First-principles data

Formula  Symmetry  Method  Remark  Result
trigonal Pr2O3  P-3m1  PBEsol  -  unit cell volume 72.50 Å³; number of formula units Z 1
Fr9Bi2Sb  Immm  PET-MAD-S 1.6 (machine-learned potential)  doubtful: it relaxed to a cell whose proportions differ from the given one's by over 8%  unit cell volume 1427 Å³; number of formula units Z 2
cubic perovskite HgCsF3  Pm-3m  LDA  -  unit cell volume 91.57 Å³; number of formula units Z 1
rhombohedral Ga2TeS  R3m  rev-vdW-DF2  -  unit cell volume (hexagonal axes) 316.5 Å³; number of formula units Z 3
tetragonal Ga3ZnCa  I-4m2  HSE06  -  unit cell volume (10 atoms) 195.6 Å³
tetragonal InFe6Ge  P4/mmm  r2SCAN  -  unit cell volume (8 atoms) 104.2 Å³; volume per atom 13.02 Å³
trigonal Sn2La4BrCl3  P3m1  r2SCAN+rVV10  -  unit cell volume 314.1 Å³; number of formula units Z 1; volume per atom 31.41 Å³
orthorhombic PdCoY2Ge4  Amm2  r2SCAN  -  unit cell volume (16 atoms) 295.4 Å³; volume per atom 18.46 Å³